Simulation summary

Crystal  Space group  Functional  Result
Ag2PdPtS4  C2/m, no. 12  HSE06 hybrid DFT  cell volume V (Z = 2) 331.0 Å³
lanthanum tantalate  Cmmm, no. 65  r2SCAN meta-GGA  cell volume V 177.5 Å³; number of formula units Z 2; volume per atom 14.79 Å³